Simulation summary

scacchite (MnCl2) (R-3m) | r2SCAN+U+rVV10 | electron density-of-states effective mass: 6.2 m_e | effective density of states at the conduction band edge at 300 K: 3.9e+20 cm⁻³ | separation between the lowest conduction band and the next one of the same spin: 0.89 eV | valence-band hole effective mass: 2.9 m_e | hole density-of-states effective mass: 5.9 m_e | valence-band effective DOS at 300 K: 3.6e+20 cm⁻³
cubic MgAg (111) deposited on orthorhombic BaSi2O5 (100) | r2SCAN+rVV10 (remark: this method failed a lab check: work of separation) | work of separation: 0.961 J m⁻²
BaTeO2(SO4) (P21/c) | DFT-r2SCAN | net spin moment: 0.0 μB per atom
InAs1−xPx (x = 0.9375)/InxGa1−xAs (x = 0.9375) on InAs0.5P0.5(001) | HSE06+SOC | CBO (In0.9375Ga0.0625As − InAs0.0625P0.9375): -0.435 eV | VBO (InAs0.0625P0.9375 − In0.9375Ga0.0625As): -0.381 eV | calculated bandgap of InAs0.0625P0.9375: 1.149 eV | calculated bandgap of In0.9375Ga0.0625As: 0.332 eV